Simulation summary

[r2SCAN+rVV10] Pnnm Pd2B(110) on R-3m CuRhO2(10-14): shortest distance across = 1.34 Å
[r2SCAN+rVV10] P4/mbm Nb3Si2(111) on R-3m Sb2Te3(0001): shortest distance across = 2.65 Å, interface dipole = -0.63 eV
[r2SCAN+rVV10] film of ZrNi3(10-10) [P63/mmc] on Bi2Se3(0001) [R-3m]: shortest distance across = 2.20 Å, interface dipole = -0.345 eV
[r2SCAN+rVV10] film of MoSi2(101) [I4/mmm] on CdSe(110) [F-43m]: shortest distance across = 2.28 Å, interface dipole = 0.70 eV
[r2SCAN+rVV10] film of MnSb(10-10) [P63/mmc] on BiOBr(001) [P4/nmm]: shortest distance across = 3.69 Å
[r2SCAN+rVV10] film of SiC2N4(111) [Pn-3m] on CdTe(111)A [F-43m], lattice match 4: shortest distance across = 2.10 Å, interface dipole = 0.380 eV
[r2SCAN+rVV10] film of Ti2AlN(0001) [P63/mmc] on TiO2(101) [I41/amd]: shortest distance across = 2.05 Å, interface dipole = -0.10 eV
[r2SCAN+rVV10] film of Ag(111) [Fm-3m] on GaP(111)B [F-43m]: shortest distance across = 2.58 Å, interface dipole = -1.25 eV
[r2SCAN+rVV10] film of ZnCl2(010) [Pna21] on Si(100) [Fd-3m]: shortest distance across = 2.10 Å, interface dipole = 0.433 eV
[r2SCAN+rVV10] film of Pd(110) [Fm-3m] on Mg3P2(110) [Ia-3]: shortest distance across = 2.21 Å, interface dipole = 0.973 eV
[r2SCAN+rVV10] film of TiC(100) [Fm-3m] on NbAs(001) [I41md]: shortest distance across = 2.12 Å
[r2SCAN+rVV10] film of NiSi(001) [Pnma] on CaO2(001) [I4/mmm]: shortest distance across = 1.55 Å, interface dipole = -0.897 eV
[r2SCAN+rVV10] Pm-3m NdZn(111) on R-3c InF3(0001): shortest distance across = 2.25 Å, interface dipole = -2.36 eV
[r2SCAN+rVV10] film of PdAs2(100) [Pa-3] on AlWO4(20-1) [C2/m]: shortest distance across = 1.85 Å, interface dipole = -0.437 eV
[r2SCAN+rVV10] film of LuPd(110) [Pm-3m] on Sr2GeSe4(010) [Ama2]: shortest distance across = 2.49 Å, interface dipole = 0.75 eV
[r2SCAN+rVV10] film of PdGa(100) [P213] on Lu2Ti2O7(100) [Fd-3m]: shortest distance across = 1.85 Å, interface dipole = 0.32 eV
[r2SCAN+rVV10] film of NbB(111) [Cmcm] on Si3N4(10-10) [P63/m]: shortest distance across = 1.52 Å, interface dipole = -0.27 eV
[r2SCAN+rVV10] film of Zr3Ge(110) [P42/n] on LiZnP(110) [F-43m]: shortest distance across = 2.62 Å, interface dipole = 0.70 eV
[r2SCAN+rVV10] Fm-3m ScB12(100) on Fm-3m LiCl(100): shortest distance across = 2.80 Å, interface dipole = 0.563 eV
[r2SCAN+rVV10] film of HfN(100) [Fm-3m] on Te(10-10) [P3121]: shortest distance across = 2.83 Å, interface dipole = -2.41 eV
[r2SCAN+rVV10] film of PtTe(0001) [R-3m] on NaTmS2(0001) [R-3m]: shortest distance across = 3.25 Å, interface dipole = 1.50 eV
[r2SCAN+rVV10] film of VTc(110) [Pm-3m] on In2O3(110) [Ia-3]: shortest distance across = 1.87 Å, interface dipole = 0.966 eV
[r2SCAN+rVV10] film of TiAlN2(001) [P4/mmm] [rock salt (100)] on MgGeP2(001) [I-42d]: shortest distance across = 2.47 Å
[r2SCAN+rVV10] Pm-3m ScPt3(111) on Pmc21 AlGaN2(100) [wurtzite (11-20)]: shortest distance across = 2.14 Å, interface dipole = 0.450 eV
[r2SCAN+rVV10] film of ZnS(100) [F-43m] on ZnGeP2(100) [I-42d], lattice match 2: shortest distance across = 2.26 Å
[r2SCAN+rVV10] film of Y3Al5O12(110) [Ia-3d] on InAs(110) [F-43m]: shortest distance across = 2.13 Å
[r2SCAN+rVV10] film of TaO2(100) [P42/mnm] on Bi2Te3(0001) [R-3m]: shortest distance across = 3.29 Å
[r2SCAN+rVV10] film of Y2C(10-14) [R-3m] on YAlO3(001) [Pnma]: shortest distance across = 2.17 Å, interface dipole = -0.611 eV
[r2SCAN+rVV10] film of IrF3(0001) [R-3c] on GaAsO4(0001) [P3121]: shortest distance across = 1.88 Å
[r2SCAN+rVV10] film of Co2FeAl(111) [Fm-3m] on CaO2H2(0001) [P-3m1]: shortest distance across = 1.60 Å, interface dipole = 2.42 eV
[r2SCAN+rVV10] film of PtSi(101) [Pnma] on HfSiO4(101) [I41/amd]: shortest distance across = 1.70 Å, interface dipole = 0.78 eV
[r2SCAN+rVV10] film of TiN(100) [Fm-3m] on PbSe(100) [Fm-3m]: shortest distance across = 2.87 Å